Compound	Space group	Functional	Volume of the conventional unit cell [Å³]	Number of formula units Z	Volume per atom [Å³]
Ba1 Na1 Se1	No. 129	r2SCAN meta-GGA	463.1	4	38.59